DFT results

compound; symmetry; case; method; calculated E_g^SOC [eV]
WNi3Rh; P21/m; -; r2SCAN meta-GGA; 0.00
Pt2InS3; P-3m1; -; r2SCAN meta-GGA; 0.00
Pt2ZnGa; P4/mmm; -; r2SCAN meta-GGA; 0.00
Co2Pt2O7; Fd-3m; -; r2SCAN+U; 0.00
InRhO3; R-3c; substitutionally disordered alloy; HSE06 hybrid DFT; 2.69
CrPd14Te; P4/mmm; -; r2SCAN meta-GGA; 0.00
Sc4Ir3Ag; P4/mmm; -; r2SCAN meta-GGA; 0.00
Hf2AuAl; P4/mmm; -; r2SCAN meta-GGA; 0.00